Simulation summary

When LaAl2Ge2 (P-3m1) is calculated with r2SCAN meta-GGA, the unit cell volume (Z = 1) is 112.4 Å³.
When Fe2Ni (Immm) is calculated with DFT (PBEsol), the unit cell volume (Z = 2) is 66.05 Å³ and the volume per atom is 11.01 Å³.